DFT results

## BaSr₄La intermetallic (Amm2)
PBEsol results
conventional cell volume: 581.8 Å³
number of formula units Z: 2

## CoMoO(PO₄) (Imma)
r2SCAN+U results
unit cell volume: 377.9 Å³
number of formula units Z: 4
volume per atom: 11.81 Å³

## vacancy-ordered double perovskite Cs2PbCl6 (Fm-3m)
PW91 results
cell volume V (36 atoms): 1265 Å³

## gold antimonide (Au₂Sb) (Cmcm)
r2SCAN results
unit cell volume: 264.2 Å³
number of atoms in the cell: 12
volume per atom: 22.02 Å³

## Ta₄Co₃ intermetallic (P6/mmm)
r2SCAN results
conventional cell volume (Z = 1): 102.1 Å³

## FeAsO₄ (P1̄)
r2SCAN+U results
unit cell volume: 161.4 Å³
number of atoms in the cell: 12

## Mg₂Sb₂O₇ (C2/m)
SCAN+rVV10 results
conventional cell volume (22 atoms): 295.2 Å³

## magnesium chromium vanadium oxide (MgCrV₂O₆) (R3)
r2SCAN results
unit cell volume (hexagonal axes): 294.3 Å³
number of atoms in the cell: 30

## NbICl (P1̄)
r2SCAN+rVV10 results
cell volume: 530.6 Å³
number of atoms in the cell: 18

## CaBi intermetallic (P6₃/mmc)
r2SCAN results
unit cell volume (Z = 4): 274.2 Å³

## Tl₂HSCl (P4mm)
PET-OMat-S (machine-learned potential) results
volume of the unit cell: 135.9 Å³
number of formula units Z: 1
volume per atom: 27.17 Å³

## yttrium gallium aluminum oxide (YGaAl₂O₆) (Pm)
PBEsol results
unit cell volume (Z = 2): 224.8 Å³

## CsAgCl3 (I4/mmm)
PBE results
cell volume V: 603.2 Å³
number of formula units Z: 4
volume per atom: 30.16 Å³

## zirconium vanadium indium carbide (ZrVInC) (P3̄m1)
PET-OMAD-S (machine-learned potential) results
volume of the conventional unit cell: 123.3 Å³
number of formula units Z: 2

## Ni₃Al₇ intermetallic (Im3̄m)
r2SCAN results
cell volume V: 574.0 Å³
number of formula units Z: 4

## yttrium indium boride (Y₃InB) (Pm3̄m)
r2SCAN results
unit-cell volume: 128.7 Å³
number of formula units Z: 1

## lead cadmium tin sulfide (PbCdSn₂S₄) (P2/m)
SCAN results
unit-cell volume: 191.0 Å³
number of formula units Z: 1

## FeGa intermetallic (Pm3̄m)
GAM results
conventional cell volume: 26.03 Å³
number of atoms in the cell: 2
volume per atom: 13.02 Å³

## Ti₃Pt₃Ge₂Si (Imm2)
SevenNet-l3i5 (machine-learned potential) results
unit-cell volume (18 atoms): 317.1 Å³

## tin germanide (SnGe) (P6₃mc)
rSCAN results
cell volume V: 114.7 Å³
number of formula units Z: 2

## HfTe2 (P63mc)
rev-vdW-DF2 results
unit cell volume: 188.1 Å³
number of atoms in the cell: 6
volume per atom: 31.35 Å³

## Na2YAsO4 (P2/m)
PBEsol results
unit-cell volume (8 atoms): 102.9 Å³

## Ti₅Mn₄Cu intermetallic (P4/mmm)
r2SCAN results
unit cell volume: 137.3 Å³
number of atoms in the cell: 10

## TmBiPo₃ (R3m)
optB86b-vdW results
conventional cell volume (hexagonal axes): 536.2 Å³
number of formula units Z: 3